* gallium bromide (GaBr2) (space group C2/m, monoclinic): GW (G0W0@r2SCAN) calculated band gap 4.44 eV
* intermetallic Ru2TaSn (space group I4/mmm, tetragonal): r2SCAN states at the Fermi level per eV per atom of its element (Ru 4d) 0.36, states at the Fermi level per eV per atom of its element (Ta 5d) 0.51, states at the Fermi level per eV per atom of its element (Sn 5s) 0.018, states at the Fermi level per eV per atom of its element (Sn 5p) 0.14
* rhombohedral Bi, +1.5% uniaxial strain along [1-100]: PET-OMat-S (machine-learned potential) lowest optical phonon at the zone centre (negative if imaginary) 75.70 cm⁻¹
* calcium lutetium oxide (CaLu2O4) (space group Pnma, orthorhombic): r2SCAN (remark: without LO-TO splitting) top optical phonon 657 cm-1
* film of Ru (0001) on NaTaO3 (001): r2SCAN+rVV10 spacing 1.55 Å
* hafnium zirconium titanium arsenide (HfZrTi2As2) (space group I4mm, tetragonal): HSE06 lowest optical phonon at the zone centre (negative if imaginary) 105.3 cm⁻¹
* lithium titanium chloride (LiTi2Cl6) (space group C2/m, monoclinic): r2SCAN+U+rVV10 Curie Weiss temperature 611 K
* PdGe on a ZnO (000-1) substrate: r2SCAN with HSE06 band edges (remark: this method failed its lab check) electron barrier 0.34 eV, hole barrier 2.16 eV
* intermetallic Mg2ZrRh2 (space group Cmmm, orthorhombic): r2SCAN mean Bader basin volume (Mg) 11.2 Å³, mean Bader basin volume (Zr) 12.5 Å³, mean Bader basin volume (Rh) 29.2 Å³
* lead uranium vanadium oxide (PbUV2O9) (space group P21/c, monoclinic): r2SCAN electrons per atom (filled shells, Pb 6s) 1.9, band centre from the valence band top (filled shells, Pb 6s) -4.79 eV, electrons per atom (filled shells, Pb 6p) 0.8, band centre from the valence band top (filled shells, Pb 6p) -3.07 eV, electrons per atom (filled shells, U 6d) 1.6, band centre from the valence band top (filled shells, U 6d) -3.29 eV
* intermetallic Zr3Zn2Al (space group P4/mmm, tetragonal): r2SCAN mean Bader charge (Zr) 0.95 e, mean Bader charge (Zn) -1.01 e, mean Bader charge (Al) -0.82 e
* monoclinic GdAl3(BO3)4 (space group C2, monoclinic): r2SCAN other spins edge below the valence band top 0.02 eV, other spins edge above the conduction band bottom 1.29 eV
* C5H3N3OS (space group C2/c): r2SCAN+rVV10 mean electron mass 1.90 m_e
* V2GeC (space group P63/mmc): AM05 net moment 0.00 μB/atom
* Zr3SiO8 (space group I-42m, tetragonal), neutral O vacancy, site 8i at 0.2 0.2 0.42, O-rich: r2SCAN unrelaxed formation energy 6.52 eV, change of net moment 0.0 μB
* intermetallic RuAgZn (space group P4/nmm, tetragonal): r2SCAN permittivity at 633 nm (ε1) -14, permittivity at 633 nm (ε2) 31